Computed values

Formula & Symmetry & Method & Electron density-of-states effective mass [m0] & Effective conduction band density of states (300 K) [per cm³] & E$_{CB2}$ − E$_{CB1}$ [eV] & m$_{h}$ [m0] & m$_{h}$* (DOS) [m0] & N$_{v}$ at 300 K [per cm³] \\
\hline
NdSO$_{4}$Cl & P2$_{1}$/c & r²SCAN & 1.5 & 4.5e+19 & 0.50 & 2.1 & 3.4 & 1.6e+20 \\